PBEsol gives WMoN2 in P3m1 a conventional cell volume of 158.4 Å³ and a number of formula units Z of 4.